Simulation summary

With r²SCAN+rVV10, we obtain for the (10-17) surface of RbBiS2 (R-3m) a surface energy σ of 0.43 J/m². Calculations on the (100) face of Cu4B4TeSe7 (P1) with r²SCAN yield a surface energy σ of 0.23 J/m². Calculations on the (21-30) surface of Ti3Se4 (P63/m) with r²SCAN yield a surface energy σ of 0.65 J/m². Calculations on the (130) face of Zr3RuO (Cmcm) with r²SCAN yield a surface energy σ of 1.79 J/m².